Simulation summary

Mo4Nb3Ta4 (C2/m)
functional: DFT (r2SCAN)
Fermi-level DOS projected onto Ta 5d orbitals (per eV per Ta atom): 0.82
Fermi-level DOS projected onto Nb 4d orbitals (per eV per Nb atom): 0.81
Fermi-level DOS projected onto Mo 4d orbitals (per eV per Mo atom): 0.52